CuBa₂TeO₆ (C2/m) / HSE06+D3 / top Γ-point phonon frequency ν<sub>max</sub> with the long-range dipole-dipole (LO-TO) correction: 782 cm-1